hexagonal caesium lithium molybdate (CsLiMoO$_4$) [P6$_3$] was studied in DFT (PBEsol), where its unit cell volume (Z = 2) equals 266.8 Å³.

tetragonal MgCdPb$_2$O$_4$ [P4mm] was studied in rev-vdW-DF2, where its cell volume V equals 131.6 Å³ and its number of formula units Z equals 1.